Q: What does DFT-r2SCAN give for HfPtSi [Pnma, #62]?
A: The volume of the conventional unit cell (12 atoms) is 191.6 Å³.

Task: estimate the DFT-PBEsol result for B5P2AsSb2 [C2].
Answer: unit-cell volume (Z = 2) 283.4 Å³ and volume per atom 14.17 Å³

Task: estimate the DFT-r2SCAN result for Ir12Mg2P7 [P-6, #174].
Answer: volume of the unit cell (21 atoms) 302.8 Å³ and volume per atom 14.42 Å³

Q: What does r²SCAN+rVV10 give for PtRhTe2 [R3m]?
A: The unit-cell volume (hexagonal axes) is 269.8 Å³, the number of formula units Z is 3 and the volume per atom is 22.48 Å³.